| Crystal | Symmetry | Method | Cell volume (Z = 2) [Å³] |
|---|---|---|---|
| Li5Ni4CoO10 | C2/m | r2SCAN+U | 331.6 |